At the r2SCAN+rVV10 level, Zn6TeSe4O5(TeO3) (space group P2_1) shows a net magnetic moment of 0.00 μB/formula unit.
At the r2SCAN meta-GGA level, BaCrN2 (space group P4/nmm) (remark: the magnetic order is undecided) shows a net magnetic moment of 2.0 μB/formula unit.
At the r2SCAN meta-GGA level, NiPt (space group R-3m) shows a net magnetic moment of 1.11 μB/formula unit.
According to r2SCAN+rVV10, AcSbS3 (space group C2/c) has a net magnetic moment of 0.00 μB/formula unit.
According to HSE03, monoclinic vanadium ditelluride has a net magnetic moment of 1.70 μB/formula unit.
According to WC, ferberite (FeWO4) (space group P2/c) (remark: other calculations of this phase find no net moment) has a net magnetic moment of 4.00 μB/formula unit.
According to r2SCAN+rVV10, In4SbP3 (space group P-43m) has a net magnetic moment of 0.00 μB/formula unit.
According to r2SCAN meta-GGA, LaHgMo2O8 (space group P-1) has a net magnetic moment of 0.00 μB/formula unit.
At the r2SCAN meta-GGA level, La2Mn2O3Se2 (space group I4/mmm) shows a net magnetic moment of 0.00 μB/formula unit.
At the r2SCAN meta-GGA level, Ir3Fe3Pt (space group Cmcm) shows a net magnetic moment of 0.00 μB/formula unit.
According to r2SCAN meta-GGA, LaYB2N2 (space group Amm2) has a net magnetic moment of 0.00 μB/formula unit.
At the r2SCAN meta-GGA level, Sr4Mg3Hg (space group Im-3m) shows a net magnetic moment of 0.00 μB/formula unit.
At the r2SCAN+rVV10 level, Mn2Rh2S5 (space group R3m) (remark: the magnetic order is undecided) shows a net magnetic moment of 0.06 μB/formula unit.
At the r2SCAN meta-GGA level, Ir2AlSi (space group I4/mmm) (remark: the magnetic order is undecided) shows a net magnetic moment of 0.00 μB/formula unit.
According to r2SCAN+U, Mn2VWO6 (space group P1) (remark: the magnetic order is undecided) has a net magnetic moment of 0.00 μB/formula unit.
At the r2SCAN+rVV10 level, Sr2SnBi2 (space group Cmc2_1) shows a net magnetic moment of 0.00 μB/formula unit.